Computed values

crystal  symmetry  theory  remark  magnetic moment [μB per formula unit]
calcite-type nickel carbonate  -  PBE0  not the ground state  2.0
SrVZnF6  P312  HSE06  -  3.00
trigonal BaRuFeO₆  P312, trigonal  r²SCAN  other calculations of this phase find no net moment  5.99
tetragonal ThBi  P4/nmm, tetragonal  optB86b-vdW  -  0.00
rhombohedral Fe₈Ge  R-3, rhombohedral  r²SCAN  -  20.64
hexagonal TiAl₅  P6₃22, hexagonal  PBEsol  -  0.63
cubic KAg₃TiSe₄  P-43m, cubic  r2SCAN+rVV10  -  0.00
triclinic Zr₆CuO  P-1, triclinic  r2SCAN+rVV10  -  0.00
Li2EuSiO4  P3121  r²SCAN  -  7.00
orthorhombic W₂Au  Cmme, orthorhombic  OFR2  -  0.00
rhombohedral Pd₃Pt₂Fe₃  R-3m, rhombohedral  HSE06  not the ground state  11.56
tetragonal PbRu₂SnO₆  P4/mmm, tetragonal  r²SCAN  another spin order may be lower  4.07
GdAuOS  Cmme  r²SCAN  another spin order may be lower  7.0
monoclinic Mn₇CuPt₂O₁₂  C2, monoclinic  r²SCAN  another spin order may be lower  6.01
tetragonal Ba₄TiNb₉O₁₈  P4/mmm, tetragonal  r²SCAN  -  0.00
ScNi2  Fd-3m  PBE  -  0.00
orthorhombic Sr₂CdAs₂  Cmc2₁, orthorhombic  HSE06  -  0.00
monoclinic CuSe (copper(II) selenide)  C2/c, monoclinic  HSE06  -  0.00
MnRuRhGa  R3m  rMS-RPBEl  -  0.00
half-Heusler LiBeSb  -  HSE06+D3  -  0.00
tetragonal Na₂Mn₅As₄  I-42m, tetragonal  r2SCAN+rVV10  -  5.00
cubic NbCo₂Pt  Fm-3m, cubic  PBEsol  another spin order may be lower  0.80
monoclinic AuSeBr  P2₁/m, monoclinic  HSE06+D3  -  0.00
Pt5SiSb  P4/mmm  r²SCAN  -  0.00
hexagonal ZrVS₄  P-6m2, hexagonal  PBE+D3(BJ)  doubtful; another spin order may be lower  0.79
Cu2CdHfTe4  P-42m  r²SCAN  -  0.00
rhombohedral KRhF₆  R-3, rhombohedral  r2SCAN+D3(BJ)-ATM  other calculations of this phase find no net moment  2.0
orthorhombic Y₂SbVO₇  Imma, orthorhombic  PBE+U  -  0.00
B20 cobalt monosilicide  P2₁3, cubic  r2SCAN+rVV10  -  0.00
tetragonal Pb₂FeTaO₆ (lead iron tantalate)  P4/mmm, tetragonal  WC  not the ground state  3.87
hexagonal SrPtP  P6₃/mmc, hexagonal  r2SCAN+rVV10  -  0.00
Mg3CdS4  R-3m  HSEsol  -  0.00